Q: What does r2SCAN meta-GGA give for TaNb₂Ge₆ (C222, orthorhombic)?
A: The Re(ε) at 633 nm is 22 and the imaginary relative permittivity (2nk) at 633 nm is 35.